r²SCAN with HSE06 band edges gives a magnesium-on-aluminum antisite in low cordierite Mg2Al4Si5O18 (site 8k at 0.25 0.25 0.25) (remark: further charges may be stable) an emission width at 300 K (electron capture at charge 0) of 0.85 eV.

DFT-r2SCAN predicts that Sc8C3Se2 (C2/m) has an electrons per atom (filled shells, Sc 3d) of 1.8, a band centre from the Fermi level (filled shells, Sc 3d) of -2.22 eV, an electrons per atom (filled shells, C 2p) of 3.5, a band centre from the Fermi level (filled shells, C 2p) of -2.54 eV, an electrons per atom (filled shells, Se 4p) of 4.7 and a band centre from the Fermi level (filled shells, Se 4p) of -4.78 eV.

HSE06 + spin-orbit coupling predicts that holes in Zn2Sn2SbP3 (C2) has a highest power factor over relaxation time (with a coefficient of at least 100 microvolt per K, 300 K) of 5.2 ×10¹⁰ W/(m K² s) and a highest power factor over relaxation time (with a coefficient of at least 100 microvolt per K, 600 K) of 25 ×10¹⁰ W/(m K² s).

r²SCAN+rVV10 gives K3Tm2ScSe6 (C2/m) a hole mass (along b) of 0.47 m_e, a hole mass (along a) of 0.47 m_e and a hole mass (normal to the ab plane) of 3.2 m_e.

rSCAN gives CsAgPtF6 (P312) a theoretical band gap of 2.65 eV.

HSE06+D3 gives (SF3)(BF4) (P2_13) a theoretical least direct gap of 7.80 eV, a density of 2.15 g/cm³ and an energy above competing phases of 11 meV/atom.

DFT (LDA) predicts that NiPd3InSn (P3m1) has a density of states within about 0.2 eV of the Fermi level of 0.480 states/eV per atom.

DFT-r2SCAN predicts that zircon-type YAsO4 (I41/amd) has a rms displacement at 298 K (Y, c) of 0.059 Å, a rms displacement at 298 K (Y, perpendicular to c) of 0.069 Å, a rms displacement at 298 K (As, c) of 0.053 Å, a rms displacement at 298 K (As, perpendicular to c) of 0.067 Å, a rms displacement at 298 K (O, c) of 0.077 Å and a rms displacement at 298 K (O, perpendicular to c) of 0.097 Å.

DFT-r2SCAN gives MgRh3In2 (P-3m1) a permittivity at 633 nm (ε1) of -0.46 and a permittivity at 633 nm (ε2) of 20.

DFT-PBEsol gives IrPd2AgO6 (R3) a bulk modulus of 164 GPa.

DFT-HSE06 predicts that Hf2ZrVN4 (Pmmm) has a density of states within about 0.2 eV of the Fermi level of 0.193 states/eV per atom, a spin polarisation near the Fermi level of -15.83 %, a shear modulus (Hill average) of 173.4 GPa, a Young's modulus (Hill average) of 426.1 GPa, a largest spin moment on one atom of 2.094 μB and a Poisson's ratio (Hill average) of 0.229.

DFT-r2SCAN gives α-PrB3O6 a bulk modulus of 134 GPa.

DFT-r2SCAN gives Nb5B2Sb (I4/mcm) an interband ε2 (3 eV) of 16 and an interband ε2 (5 eV) of 13.

r²SCAN with HSE06's shift gives Ge-Sb-Se-Te glass (30 at.% Sb, 19 at.% Se and 19 at.% Te, balance Ge) (remark: a learned potential made the glass; this method failed a lab check: Tauc gap, between like materials) a theoretical Tauc gap of 0.379 eV.

r²SCAN+rVV10 gives K11Cd2Sb5 (P-1) an electron density of states mass of 0.19 m_e, an effective density of conduction states at 300 K of 2e+18 per cm³, a distance to the next conduction band of 0.48 eV, a hole mass of 9.9 m_e, a hole density of states mass of 9.0 m_e and an effective density of valence states at 300 K of 6.7e+20 per cm³.

HSE06+BSE gives Na3SeH (Pm-3m) a binding energy of the lowest direct exciton of 0.359 eV, an energy of the lowest bright exciton of 3.646 eV and a refractive index at 589 nm with excitons of 2.407.

DFT-r2SCAN gives MoNiAs2 (P6_3/mmc) a field gradient Vzz (Mo) of -1.61 ×10²¹ V/m², a field gradient's asymmetry (Mo) of 0.00, a quadrupole coupling size (Mo) of 0.856 MHz, a highest NQR line (Mo) of 0.257 MHz, a field gradient Vzz (Ni) of -1.40 ×10²¹ V/m² and a field gradient's asymmetry (Ni) of 0.00.

AM05 predicts that Au substituting for Zn in ilmenite-type ZnGeO3 (R-3) (1 in 8) (remark: doubtful: it includes the strain energy of another functional's geometry) has a substitution energy of 5.21 eV.

r²SCAN+rVV10 gives SnHPO4 (P2_1/c) a percent change of axes for 1 percent of volume (a) of 0.06, a percent change of axes for 1 percent of volume (b) of 0.54 and a percent change of axes for 1 percent of volume (c) of 0.41.

DFT-r2SCAN predicts that BaGa2H2 (P-3m1) has a shear modulus of 41.3 GPa, a Young's modulus of 95.5 GPa, a Poisson ratio of 0.16, a density of 5.29 g/cm³, a hydrostatic bulk modulus of 44.6 GPa and a universal anisotropy index of 0.87.

DFT-r2SCAN predicts that a neutral phosphorus vacancy in Ca10(O2)(PO4)6 (P-3) (P-rich) has a formation energy of 13.06 eV.

DFT-r2SCAN gives Y2Sc3Ni3 (P4/mmm) a density of 5.07 g/cm³, an energy above competing phases of 48 meV/atom, a cohesive energy of 4.59 eV/atom and a states at Fermi level of 1.06 per eV per atom.

r²SCAN+rVV10 predicts that bismuth tellurium oxide glass (Te/(Bi+Te) = 0.45) (remark: a learned potential made the glass) has a Cahill-Pohl minimum thermal conductivity at 300 K of 0.49 W/(m K), a Cahill-Pohl minimum thermal conductivity at high temperature of 0.51 W/(m K), a longitudinal speed of sound of 2.86 km/s and a transverse speed of sound of 1.56 km/s.

DFT-r2SCAN gives RuZn5 (Immm) a plasma frequency of 4.29 eV, a rms Fermi velocity of 5.59 ×10⁵ m/s, a resistivity times mean free path of 15.9 ×10⁻¹⁶ Ω m², a lowest plasma frequency of 2.78 eV, a highest plasma frequency of 5.34 eV and a resistivity times mean free path along best axis of 10.4 ×10⁻¹⁶ Ω m².